Simulation summary

Compound & Symmetry & System & Method & Remark & Result \\
\hline
BaSr$_{3}$F$_{8}$ & Pm-3m, No. 221 & F vacancy ($\mathrm{V_{F}}$) & r2SCAN with HSE06 band edges & - & zero-phonon transition energy for hole capture by the q = 0 defect 6.88 eV; Franck–Condon relaxation energy on hole trapping by the 0 charge state 1.53 eV; average phonon energy for hole capture in charge state 0 30 meV; lower bound on the Huang–Rhys factor S for hole capture in charge state 0 50.4; ΔE$_{b}$ (classical, nonradiative hole capture, q = 0) 4.66 eV; luminescence peak if a centre of charge 0 captures a hole radiatively 5.35 eV \\
Sr2Hf3O8 & C2/m & Cl on O's site, site 4i at 0.4 0 0.54 & r2SCAN with HSE06 band edges & further charges may be stable & zero-phonon transition energy for hole capture by the q = 0 defect 5.14 eV; Franck–Condon relaxation energy on hole trapping by the 0 charge state 1.12 eV; average phonon energy for hole capture in charge state 0 59 meV; lower bound on the Huang–Rhys factor S for hole capture in charge state 0 19.0; ΔE$_{b}$ (classical, nonradiative hole capture, q = 0) 3.59 eV; luminescence peak if a centre of charge 0 captures a hole radiatively 4.02 eV \\
2H-WSe2 & P63/mmc & interstitial Ru & HSE & - & ZPL energy for electron capture by the +1 charge state 0.85 eV; E$_{rel}$ (e⁻ capture at q = +1) 0.11 eV; average vibrational quantum for electron capture by a centre of charge +1 24 meV; lower limit of the Huang-Rhys parameter for electron capture at q = +1 4.8; classical barrier for nonradiative electron capture in the +1 charge state 1.21 eV; PL band maximum ħω_max for radiative capture of a CBM electron in charge state +1 0.74 eV \\
La3YO6 & Ia-3 & Mg on Y's site & r2SCAN with HSE06 band edges & further charges may be stable & ZPL energy for electron capture by the 0 charge state 3.47 eV; E$_{rel}$ (e⁻ capture at q = 0) 1.32 eV; average vibrational quantum for electron capture by a centre of charge 0 49 meV; lower limit of the Huang-Rhys parameter for electron capture at q = 0 27.2; classical barrier for nonradiative electron capture in the 0 charge state 0.88 eV; PL band maximum ħω_max for radiative capture of a CBM electron in charge state 0 2.15 eV \\
CuAu-ordered GaAlAs$_{2}$ & - & Al vacancy ($\mathrm{V_{Al}}$) & r2SCAN with HSE06 band edges & further charges may be stable & zero-phonon transition energy for hole capture by the q = -3 defect 1.15 eV; Franck–Condon relaxation energy on hole trapping by the -3 charge state 0.12 eV; average phonon energy for hole capture in charge state -3 27 meV; lower bound on the Huang–Rhys factor S for hole capture in charge state -3 4.3; ΔE$_{b}$ (classical, nonradiative hole capture, q = -3) 2.30 eV; luminescence peak if a centre of charge -3 captures a hole radiatively 1.03 eV \\
Cd$_{4}$TeSe$_{3}$ & P-43m, No. 215 & Te vacancy ($\mathrm{V_{Te}}$) & r2SCAN+rVV10 with HSE06 band edges & - & ZPL energy for electron capture by the +1 charge state 1.15 eV; average vibrational quantum for electron capture by a centre of charge +1 11 meV \\
Ag$_{2}$CdO$_{4}$ & I4$_{1}$/a, No. 88 & Ag vacancy ($\mathrm{V_{Ag}}$) & r2SCAN with HSE06 band edges & - & zero-phonon transition energy for hole capture by the q = +1 defect 1.39 eV; Franck–Condon relaxation energy on hole trapping by the +1 charge state 0.69 eV; average phonon energy for hole capture in charge state +1 45 meV; lower bound on the Huang–Rhys factor S for hole capture in charge state +1 15.2; ΔE$_{b}$ (classical, nonradiative hole capture, q = +1) 0.18 eV; luminescence peak if a centre of charge +1 captures a hole radiatively 0.70 eV \\
CuHgSeBr & Pmma, No. 51 & Se vacancy ($\mathrm{V_{Se}}$) & r2SCAN+rVV10 with HSE06 band edges & further charges may be stable & zero-phonon transition energy for hole capture by the q = -2 defect 1.34 eV; Franck–Condon relaxation energy on hole trapping by the -2 charge state 0.20 eV; average phonon energy for hole capture in charge state -2 12 meV; ΔE$_{b}$ (classical, nonradiative hole capture, q = -2) 1.61 eV; luminescence peak if a centre of charge -2 captures a hole radiatively 1.14 eV; spectral width of the emission at T = 300 K (h⁺ capture, initial q = -2) 0.24 eV \\
Mg$_{2}$TeSe & Cm, No. 8 & N substitutional on Te ($\mathrm{N_{Te}}$), site 2a at 0.67 0 0.53 & r2SCAN+rVV10 with HSE06 band edges & further charges may be stable & ZPL energy for electron capture by the 0 charge state 2.42 eV; E$_{rel}$ (e⁻ capture at q = 0) 0.52 eV; average vibrational quantum for electron capture by a centre of charge 0 25 meV; lower limit of the Huang-Rhys parameter for electron capture at q = 0 20.5; classical barrier for nonradiative electron capture in the 0 charge state 1.76 eV; PL band maximum ħω_max for radiative capture of a CBM electron in charge state 0 1.91 eV \\
Gd2S3-type yttrium(III) oxide & - & Y vacancy ($\mathrm{V_{Y}}$), site 4c at 0.18 0.25 0.2 & r2SCAN with HSE06 band edges & further charges may be stable & ZPL energy for electron capture by the -2 charge state 3.10 eV; E$_{rel}$ (e⁻ capture at q = -2) 1.28 eV; average vibrational quantum for electron capture by a centre of charge -2 52 meV; lower limit of the Huang-Rhys parameter for electron capture at q = -2 24.5; classical barrier for nonradiative electron capture in the -2 charge state 0.65 eV; PL band maximum ħω_max for radiative capture of a CBM electron in charge state -2 1.82 eV \\
MgZnSe2 & Pmn21 & Se vacancy, site 2a at 0 0.38 0.26 & r2SCAN+rVV10 with HSE06 band edges & further charges may be stable & ZPL energy for electron capture by the +1 charge state 1.73 eV; E$_{rel}$ (e⁻ capture at q = +1) 1.36 eV; average vibrational quantum for electron capture by a centre of charge +1 12 meV; lower limit of the Huang-Rhys parameter for electron capture at q = +1 109.5; classical barrier for nonradiative electron capture in the +1 charge state 0.03 eV \\
ZnCN2 & I-42d & Mg on Zn's site & r2SCAN with HSE06 band edges & further charges may be stable & ZPL energy for electron capture by the +1 charge state 4.68 eV; E$_{rel}$ (e⁻ capture at q = +1) 1.47 eV; average vibrational quantum for electron capture by a centre of charge +1 33 meV; lower limit of the Huang-Rhys parameter for electron capture at q = +1 44.8; classical barrier for nonradiative electron capture in the +1 charge state 1.76 eV; PL band maximum ħω_max for radiative capture of a CBM electron in charge state +1 3.21 eV \\
In$_{2}$AlN$_{3}$ & Cmc2$_{1}$, No. 36 & In vacancy ($\mathrm{V_{In}}$) & r2SCAN with HSE06 band edges & further charges may be stable & ZPL energy for electron capture by the +3 charge state 1.14 eV; E$_{rel}$ (e⁻ capture at q = +3) 0.83 eV; average vibrational quantum for electron capture by a centre of charge +3 50 meV; classical barrier for nonradiative electron capture in the +3 charge state 0.03 eV \\
Y$_{4}$Si$_{2}$O$_{7}$S$_{3}$ & I4$_{1}$/amd, No. 141 & S vacancy ($\mathrm{V_{S}}$), site 4a at 0 0.75 0.12 & r2SCAN with HSE06 band edges & further charges may be stable & zero-phonon transition energy for hole capture by the q = +1 defect 2.80 eV; Franck–Condon relaxation energy on hole trapping by the +1 charge state 0.88 eV; average phonon energy for hole capture in charge state +1 46 meV; lower bound on the Huang–Rhys factor S for hole capture in charge state +1 19.0; ΔE$_{b}$ (classical, nonradiative hole capture, q = +1) 1.04 eV; luminescence peak if a centre of charge +1 captures a hole radiatively 1.91 eV \\
RbSmO2 & R-3m & Rb vacancy & r2SCAN with HSE06 band edges & further charges may be stable & ZPL energy for electron capture by the 0 charge state 4.10 eV; E$_{rel}$ (e⁻ capture at q = 0) 0.96 eV; average vibrational quantum for electron capture by a centre of charge 0 39 meV; lower limit of the Huang-Rhys parameter for electron capture at q = 0 24.5; classical barrier for nonradiative electron capture in the 0 charge state 2.56 eV; PL band maximum ħω_max for radiative capture of a CBM electron in charge state 0 3.14 eV \\
TiGe$_{2}$O$_{6}$ & C2/c, No. 15 & vanadium substitutional on Ti & r2SCAN with HSE06 band edges & further charges may be stable & zero-phonon transition energy for hole capture by the q = 0 defect 2.71 eV; Franck–Condon relaxation energy on hole trapping by the 0 charge state 1.13 eV; average phonon energy for hole capture in charge state 0 63 meV; luminescence peak if a centre of charge 0 captures a hole radiatively 1.57 eV; spectral width of the emission at T = 300 K (h⁺ capture, initial q = 0) 0.69 eV \\
15R-zinc(II) sulfide & R3m, No. 160 & Cu substitutional on Zn ($\mathrm{Cu_{Zn}}$), site 3a at 0 0 0 & r2SCAN with HSE06 band edges & further charges may be stable & ZPL energy for electron capture by the 0 charge state 2.22 eV; E$_{rel}$ (e⁻ capture at q = 0) 0.20 eV; average vibrational quantum for electron capture by a centre of charge 0 34 meV; lower limit of the Huang-Rhys parameter for electron capture at q = 0 5.7; classical barrier for nonradiative electron capture in the 0 charge state 5.22 eV; PL band maximum ħω_max for radiative capture of a CBM electron in charge state 0 2.02 eV \\
normal spinel magnesium aluminum oxide & - & Mg-on-Al antisite defect ($\mathrm{Mg_{Al}}$) & HSE & further charges may be stable & ZPL energy for electron capture by the 0 charge state 6.41 eV; E$_{rel}$ (e⁻ capture at q = 0) 1.28 eV; average vibrational quantum for electron capture by a centre of charge 0 73 meV; lower limit of the Huang-Rhys parameter for electron capture at q = 0 17.5; classical barrier for nonradiative electron capture in the 0 charge state 5.16 eV; PL band maximum ħω_max for radiative capture of a CBM electron in charge state 0 5.13 eV \\
Zr$_{3}$TiO$_{8}$ & I-42m, No. 121 & O vacancy ($\mathrm{V_{O}}$), site 8i at 0.21 0.21 0.16 & r2SCAN with HSE06 band edges & further charges may be stable & zero-phonon transition energy for hole capture by the q = 0 defect 4.04 eV; average phonon energy for hole capture in charge state 0 51 meV; luminescence peak if a centre of charge 0 captures a hole radiatively 3.03 eV \\
Y$_{3}$AlO$_{6}$ & Cmc2$_{1}$, No. 36 & F substitutional on O ($\mathrm{F_{O}}$), site 8b at 0.16 0.02 0.27 & r2SCAN with HSE06 band edges & further charges may be stable & zero-phonon transition energy for hole capture by the q = 0 defect 5.01 eV; Franck–Condon relaxation energy on hole trapping by the 0 charge state 1.34 eV; average phonon energy for hole capture in charge state 0 60 meV; lower bound on the Huang–Rhys factor S for hole capture in charge state 0 22.3; ΔE$_{b}$ (classical, nonradiative hole capture, q = 0) 2.51 eV; luminescence peak if a centre of charge 0 captures a hole radiatively 3.67 eV \\
tungsten disulphide & P-6m2, No. 187 & W-on-S antisite defect ($\mathrm{W_{S}}$), site 2h at 1/3 2/3 0.08 & r2SCAN+rVV10 with HSE06 band edges & - & ZPL energy for electron capture by the +1 charge state 0.88 eV; E$_{rel}$ (e⁻ capture at q = +1) 0.12 eV; average vibrational quantum for electron capture by a centre of charge +1 17 meV; PL band maximum ħω_max for radiative capture of a CBM electron in charge state +1 0.76 eV; photoluminescence linewidth at 300 K for recombination of a conduction-band electron with the defect in charge state +1 0.19 eV \\
Ag2MgSnS4 & P-42m & Sb on Sn's site & r2SCAN with HSE06 band edges & - & zero-phonon transition energy for hole capture by the q = 0 defect 0.92 eV; Franck–Condon relaxation energy on hole trapping by the 0 charge state 0.36 eV; average phonon energy for hole capture in charge state 0 32 meV; lower bound on the Huang–Rhys factor S for hole capture in charge state 0 11.3; ΔE$_{b}$ (classical, nonradiative hole capture, q = 0) 0.22 eV; luminescence peak if a centre of charge 0 captures a hole radiatively 0.56 eV \\
barium zinc fluoride & Cmc2$_{1}$, No. 36 & S substitutional on F ($\mathrm{S_{F}}$), site 4a at 0 0.08 0.55 & r2SCAN with HSE06 band edges & further charges may be stable & ZPL energy for electron capture by the 0 charge state 4.06 eV; E$_{rel}$ (e⁻ capture at q = 0) 1.36 eV; average vibrational quantum for electron capture by a centre of charge 0 35 meV; lower limit of the Huang-Rhys parameter for electron capture at q = 0 39.4; classical barrier for nonradiative electron capture in the 0 charge state 1.34 eV; PL band maximum ħω_max for radiative capture of a CBM electron in charge state 0 2.70 eV \\
Sr$_{2}$GeSe$_{4}$ & Ama2, No. 40 & Se-on-Ge antisite defect ($\mathrm{Se_{Ge}}$) & r2SCAN+rVV10 with HSE06 band edges & - & ZPL energy for electron capture by the +1 charge state 1.80 eV; E$_{rel}$ (e⁻ capture at q = +1) 0.49 eV; average vibrational quantum for electron capture by a centre of charge +1 16 meV; lower limit of the Huang-Rhys parameter for electron capture at q = +1 31.1; classical barrier for nonradiative electron capture in the +1 charge state 0.88 eV; PL band maximum ħω_max for radiative capture of a CBM electron in charge state +1 1.31 eV \\